DFT results

We ran r2SCAN on Pt4Ag [I4/mmm] and found that its unscreened plasma energy of free electrons is 6.12 eV, its least unscreened plasma energy over polarisations is 4.87 eV, its plasmonic quality −ε1/ε2 at 633 nm is 0.82, its sunlight absorbed by an opaque piece is 25 %, its daylight through a 10 nm film is 20 % and its width of hyperbolic range is 0.00 eV.
When Zr6CoN4 [Cmcm] is calculated with r2SCAN, the volume is 14 Å³/atom.
When N on O's site in CaBr2·6H2O [P321] (site 3e at 0.3 0 0, in the growth that favours it most) is calculated with r²SCAN+rVV10 with HSE06 band edges, the formation energy with Fermi level in mid gap is 2.07 eV.
When CaCoRuGe2 [I-4m2] is calculated with r2SCAN, the shear modulus is 55.9 GPa, the Young's modulus is 142 GPa, the Poisson ratio is 0.27, the density is 6.70 g/cm³, the hydrostatic bulk modulus is 103 GPa and the universal anisotropy index is 0.31.
When SrZnSnP2O8 [P-1] is calculated with r2SCAN, the bulk modulus is 42 GPa.
We ran r2SCAN on NiNb4B [P4/mcc] and found that its quadrupole coupling size (Ni) is 0.515 MHz, its highest NQR line (Ni) is 0.258 MHz, its field gradient Vzz (B) is 1.23 ×10²¹ V/m², its field gradient's asymmetry (B) is 0.00, its quadrupole coupling size (B) is 1.20 MHz and its highest NQR line (B) is 0.602 MHz.
We ran r2SCAN on L10 PdFe and found that its thermal expansion at 300 K (a) is 26.0 ppm/K, its thermal expansion at 300 K (b) is 26.0 ppm/K and its thermal expansion at 300 K (c) is -8.9 ppm/K.
We ran r2SCAN on Rh5SrSb3 [Cmcm] and found that its states at Fermi level with spin-orbit coupling is 0.48 per eV per atom.
When In2Au9La3 [Immm] is calculated with r2SCAN, the energy of formation is -0.7 eV/atom.
We ran r2SCAN on SrRh3Zn2 [P6/mmm] and found that its energy of formation is -0.4 eV/atom.
We ran HSE06 + SOC on holes in TcTa [Pm-3m] and found that its Seebeck coefficient at 600 K (doping 1e+18 per cm³) is 8 μV/K, its Seebeck coefficient at 600 K (doping 1e+19 per cm³) is 8 μV/K, its Seebeck coefficient at 600 K (doping 1e+20 per cm³) is 8 μV/K and its Seebeck coefficient at 600 K (doping 1e+21 per cm³) is 7 μV/K.
We ran r2SCAN on the Ru 3d core level of Ru7B3 [P63mc] (reference: ruthenium, in space group 194) and found that its binding energy from the Fermi level is 279.94 eV, its binding energy shift is -0.06 eV, its initial state part of the shift is -0.02 eV and its screening part of the shift is -0.05 eV.
We ran r²SCAN+rVV10 on CuGe2Se4 [P-42m] and found that its unscreened plasma energy of free electrons is 3.41 eV, its least unscreened plasma energy over polarisations is 2.57 eV, its lowest plasmon is 1.07 eV, its width of clear window above plasmon is 0.00 eV, its sunlight absorbed by an opaque piece is 67 % and its daylight through a 10 nm film is 57 %.
We ran r2SCAN on HfTi2N2 [Immm] and found that its shear modulus is 142 GPa and its Young's modulus is 348 GPa.
When Ga2NiGeO6 [C2/c] is calculated with HSE06, the sizes of the largest moments within atomic spheres (Ni) is 1.71 μB.
When La8RhIn2 [C2/m] is calculated with r2SCAN, the nearest neighbours (La–Rh) is 2.73 Å, the nearest neighbours (La–La) is 3.12 Å and the nearest neighbours (La–In) is 3.41 Å.